Simulation summary

CeO9Pu2Rb3 (space group Cm)
functional: DFT-r2SCAN
volume: 17 Å³ per atom

CrK2O3 (space group C2/c)
functional: DFT-r2SCAN
volume: 15 Å³ per atom

Ta4ReSi3 (space group I4/mcm)
functional: DFT-r2SCAN
volume: 15 Å³ per atom

TaTiNb4Si4 (space group P4/m), +0.5% biaxial strain in the (001) plane
functional: HSE03
volume: 16 Å³ per atom